With r2SCAN, we obtain for orthorhombic Rh3Pt3B2 [Cmcm, no. 63] a V_zz(B) of -0.59 ×10²¹ V/m², a B quadrupolar coupling constant C_Q (absolute value) of 0.578 MHz and a max. NQR freq. (B) of 0.289 MHz.

With r2SCAN, we obtain for orthorhombic Pd3ScO6 [Cmmm, no. 65] a V_zz(Sc) of 2.80 ×10²¹ V/m², an EFG asymmetry parameter η at the Sc site of 0.78, a Sc quadrupolar coupling constant C_Q (absolute value) of 14.9 MHz and a max. NQR freq. (Sc) of 2.99 MHz.

Calculations on triclinic MnAu2(CN)8·8H2O [P-1, no. 2] with r2SCAN+rVV10 yield a V_zz(Mn) of -1.45 ×10²¹ V/m², a Mn quadrupolar coupling constant C_Q (absolute value) of 11.6 MHz and a max. NQR freq. (Mn) of 3.39 MHz.

With r2SCAN+rVV10, we obtain for tetragonal Hg2GeS4 [I-42m, no. 121] a V_zz(Ge) of 2.75 ×10²¹ V/m², an EFG asymmetry parameter η at the Ge site of 0.00, a Ge quadrupolar coupling constant C_Q (absolute value) of 13.0 MHz, a max. NQR freq. (Ge) of 2.17 MHz, a V_zz(S) of 10.2 ×10²¹ V/m² and an EFG asymmetry parameter η at the S site of 0.94.

Calculations on rhombohedral MgZn6Ga12 [R-3, no. 148] with r2SCAN yield a V_zz(Mg) of 2.49 ×10²¹ V/m², an EFG asymmetry parameter η at the Mg site of 0.00, a Mg quadrupolar coupling constant C_Q (absolute value) of 12.0 MHz, a max. NQR freq. (Mg) of 3.60 MHz, a V_zz(Zn) of -2.12 ×10²¹ V/m² and an EFG asymmetry parameter η at the Zn site of 0.98.

Calculations on YOF [P21/c] with r2SCAN yield a V_zz(Y) of 3.53 ×10²¹ V/m², an EFG asymmetry parameter η at the Y site of 0.92, a V_zz(O) of 0.81 ×10²¹ V/m², an EFG asymmetry parameter η at the O site of 0.10, an O quadrupolar coupling constant C_Q (absolute value) of 0.504 MHz and a max. NQR freq. (O) of 0.151 MHz.

Calculations on monoclinic Ca2Mn3O8 [C2/m, no. 12] with r2SCAN+U yield a V_zz(Ca) of -3.80 ×10²¹ V/m², an EFG asymmetry parameter η at the Ca site of 0.09, a Ca quadrupolar coupling constant C_Q (absolute value) of 3.75 MHz and a max. NQR freq. (Ca) of 0.803 MHz.

Calculations on monoclinic C8H12ClN3O3S [P2_1, no. 4] with r2SCAN+rVV10 yield a V_zz(S) of -26.7 ×10²¹ V/m², an EFG asymmetry parameter η at the S site of 0.60, a S quadrupolar coupling constant C_Q (absolute value) of 44.8 MHz, a max. NQR freq. (S) of 23.7 MHz, a V_zz(Cl) of -3.55 ×10²¹ V/m² and an EFG asymmetry parameter η at the Cl site of 0.27.

Calculations on tetragonal La2Pd2Pt5Sb [P4/mbm, no. 127] with r2SCAN yield a V_zz(Pd) of -14.1 ×10²¹ V/m² and an EFG asymmetry parameter η at the Pd site of 0.47.

Calculations on monoclinic K2CaCeTe4 [P2/m, no. 10] with r2SCAN+rVV10 yield a V_zz(Ca) of 0.44 ×10²¹ V/m², an EFG asymmetry parameter η at the Ca site of 0.07, a Ca quadrupolar coupling constant C_Q (absolute value) of 0.438 MHz and a max. NQR freq. (Ca) of 0.094 MHz.

With r2SCAN, we obtain for monoclinic Sc4Mo2Si3C3 [C2/c, no. 15] a V_zz(Mo) of 1.99 ×10²¹ V/m², an EFG asymmetry parameter η at the Mo site of 0.33, a Mo quadrupolar coupling constant C_Q (absolute value) of 1.06 MHz and a max. NQR freq. (Mo) of 0.312 MHz.

With r2SCAN, we obtain for Ca2Ni3AlP4 [P-4m2] a V_zz(Ca) of 0.85 ×10²¹ V/m², an EFG asymmetry parameter η at the Ca site of 0.36, a Ca quadrupolar coupling constant C_Q (absolute value) of 0.836 MHz, a max. NQR freq. (Ca) of 0.177 MHz, a V_zz(Al) of -0.32 ×10²¹ V/m² and an EFG asymmetry parameter η at the Al site of 0.00.

With r2SCAN, we obtain for rhombohedral Cs2CaZn3F12 [R-3m, no. 166] a V_zz(Cs) of -0.85 ×10²¹ V/m², an EFG asymmetry parameter η at the Cs site of 0.00, a Cs quadrupolar coupling constant C_Q (absolute value) of 0.070 MHz, a max. NQR freq. (Cs) of 0.015 MHz, a V_zz(Ca) of 2.93 ×10²¹ V/m² and an EFG asymmetry parameter η at the Ca site of 0.00.

With r2SCAN, we obtain for CaZn2Al4 [Cmmm] a V_zz(Ca) of 0.80 ×10²¹ V/m², an EFG asymmetry parameter η at the Ca site of 0.28, a Ca quadrupolar coupling constant C_Q (absolute value) of 0.788 MHz, a max. NQR freq. (Ca) of 0.168 MHz, a V_zz(Zn) of -1.76 ×10²¹ V/m² and an EFG asymmetry parameter η at the Zn site of 0.42.

Calculations on monoclinic BaGaH4I [C2/m, no. 12] with r2SCAN yield a V_zz(Ba) of 1.31 ×10²¹ V/m², an EFG asymmetry parameter η at the Ba site of 0.34, a Ba quadrupolar coupling constant C_Q (absolute value) of 7.45 MHz, a max. NQR freq. (Ba) of 3.80 MHz, a V_zz(Ga) of 5.32 ×10²¹ V/m² and an EFG asymmetry parameter η at the Ga site of 0.50.

Calculations on monoclinic CsK2TcBr8 [P2/m, no. 10] with r2SCAN+rVV10 yield a V_zz(Cs) of 4.04 ×10²¹ V/m², an EFG asymmetry parameter η at the Cs site of 0.01, a Cs quadrupolar coupling constant C_Q (absolute value) of 0.335 MHz, a max. NQR freq. (Cs) of 0.072 MHz, a V_zz(K) of -1.33 ×10²¹ V/m² and an EFG asymmetry parameter η at the K site of 0.01.

With r2SCAN+rVV10, we obtain for monoclinic Cs2CrNp2S6 [C2/m, no. 12] a V_zz(Cs) of -14.9 ×10²¹ V/m², an EFG asymmetry parameter η at the Cs site of 0.11, a Cs quadrupolar coupling constant C_Q (absolute value) of 1.23 MHz and a max. NQR freq. (Cs) of 0.264 MHz.

Calculations on WO2IBr [Cc] with r2SCAN+rVV10 yield a V_zz(W) of 40.0 ×10²¹ V/m², an EFG asymmetry parameter η at the W site of 0.77, a V_zz(I) of 27.7 ×10²¹ V/m², an EFG asymmetry parameter η at the I site of 0.80, an I quadrupolar coupling constant C_Q (absolute value) of 461 MHz and a max. NQR freq. (I) of 126 MHz.

Calculations on Tl3LaNp2S6 [C2/m] with r2SCAN+rVV10 yield a V_zz(La) of 6.62 ×10²¹ V/m², an EFG asymmetry parameter η at the La site of 0.12, a La quadrupolar coupling constant C_Q (absolute value) of 33.0 MHz and a max. NQR freq. (La) of 7.06 MHz.

With r2SCAN, we obtain for rhombohedral Mg2TcGa3 [R-3m, no. 166] a V_zz(Mg) of 0.58 ×10²¹ V/m², an EFG asymmetry parameter η at the Mg site of 0.00, a Mg quadrupolar coupling constant C_Q (absolute value) of 2.79 MHz, a max. NQR freq. (Mg) of 0.836 MHz, a V_zz(Tc) of -2.19 ×10²¹ V/m² and an EFG asymmetry parameter η at the Tc site of 0.00.

With r2SCAN+rVV10, we obtain for triclinic C6H6Cl2HgN2O [P-1, no. 2] a V_zz(O) of 20.0 ×10²¹ V/m², an EFG asymmetry parameter η at the O site of 0.69, an O quadrupolar coupling constant C_Q (absolute value) of 12.4 MHz and a max. NQR freq. (O) of 3.45 MHz.

With r2SCAN, we obtain for monoclinic Fe5As [C2/m, no. 12] a V_zz(As) of 1.30 ×10²¹ V/m², an EFG asymmetry parameter η at the As site of 0.90, an As quadrupolar coupling constant C_Q (absolute value) of 9.77 MHz and a max. NQR freq. (As) of 5.51 MHz.

With r2SCAN, we obtain for orthorhombic Mn3Pt4Cu [Pmmm, no. 47] a V_zz(Cu) of -1.50 ×10²¹ V/m², an EFG asymmetry parameter η at the Cu site of 0.42, a Cu quadrupolar coupling constant C_Q (absolute value) of 7.97 MHz and a max. NQR freq. (Cu) of 4.10 MHz.

With r2SCAN+rVV10, we obtain for orthorhombic IO2F (iodyl fluoride) [P2_12_12_1, no. 19] a V_zz(I) of -65.2 ×10²¹ V/m², an EFG asymmetry parameter η at the I site of 0.63, an I quadrupolar coupling constant C_Q (absolute value) of 1085 MHz, a max. NQR freq. (I) of 305 MHz, a V_zz(F) of 16.6 ×10²¹ V/m² and an EFG asymmetry parameter η at the F site of 0.04.

With r2SCAN+rVV10, we obtain for C17H15ClO3S [P-1] a V_zz(S) of 1.59 ×10²¹ V/m², an EFG asymmetry parameter η at the S site of 0.34, a S quadrupolar coupling constant C_Q (absolute value) of 2.67 MHz, a max. NQR freq. (S) of 1.36 MHz, a V_zz(Cl) of 34.6 ×10²¹ V/m² and an EFG asymmetry parameter η at the Cl site of 0.08.

With r2SCAN, we obtain for Sc2MoFe3 [P63/mmc] a V_zz(Sc) of 0.32 ×10²¹ V/m², an EFG asymmetry parameter η at the Sc site of 0.00, a Sc quadrupolar coupling constant C_Q (absolute value) of 1.69 MHz, a max. NQR freq. (Sc) of 0.362 MHz, a V_zz(Mo) of -9.24 ×10²¹ V/m² and an EFG asymmetry parameter η at the Mo site of 0.00.

Calculations on tetragonal AgAuIn4 [P4/mmm, no. 123] with r2SCAN yield a V_zz(Ag) of -0.43 ×10²¹ V/m², an EFG asymmetry parameter η at the Ag site of 0.00, a V_zz(In) of 0.74 ×10²¹ V/m², an EFG asymmetry parameter η at the In site of 0.54, an In quadrupolar coupling constant C_Q (absolute value) of 13.9 MHz and a max. NQR freq. (In) of 2.26 MHz.

With r2SCAN, we obtain for Mg13Co [C2/m] a V_zz(Co) of -1.30 ×10²¹ V/m², an EFG asymmetry parameter η at the Co site of 0.55, a Co quadrupolar coupling constant C_Q (absolute value) of 13.2 MHz and a max. NQR freq. (Co) of 2.74 MHz.

Calculations on tetragonal Y2NbPt4Ge3 [P-4m2, no. 115] with r2SCAN yield a V_zz(Y) of -3.33 ×10²¹ V/m², an EFG asymmetry parameter η at the Y site of 0.17, a V_zz(Nb) of -4.19 ×10²¹ V/m², an EFG asymmetry parameter η at the Nb site of 0.00, a Nb quadrupolar coupling constant C_Q (absolute value) of 32.4 MHz and a max. NQR freq. (Nb) of 5.40 MHz.

Calculations on rhombohedral NiSc2GeO6 [R3, no. 146] with r2SCAN+U yield a V_zz(Ni) of -0.022 ×10²¹ V/m², an EFG asymmetry parameter η at the Ni site of 0.00, a Ni quadrupolar coupling constant C_Q (absolute value) of 0.087 MHz, a max. NQR freq. (Ni) of 0.043 MHz, a V_zz(Ge) of 0.72 ×10²¹ V/m² and an EFG asymmetry parameter η at the Ge site of 0.00.

With r2SCAN+rVV10, we obtain for NaTlCaBr6 [P-31c] a V_zz(Ca) of 0.36 ×10²¹ V/m², an EFG asymmetry parameter η at the Ca site of 0.00, a Ca quadrupolar coupling constant C_Q (absolute value) of 0.359 MHz, a max. NQR freq. (Ca) of 0.077 MHz, a V_zz(Br) of 27.0 ×10²¹ V/m² and an EFG asymmetry parameter η at the Br site of 0.55.

With r2SCAN, we obtain for Mg2AuAl [P63/mmc] a V_zz(Mg) of -0.43 ×10²¹ V/m², an EFG asymmetry parameter η at the Mg site of 0.00, a Mg quadrupolar coupling constant C_Q (absolute value) of 2.08 MHz, a max. NQR freq. (Mg) of 0.625 MHz, a V_zz(Al) of 4.65 ×10²¹ V/m² and an EFG asymmetry parameter η at the Al site of 0.00.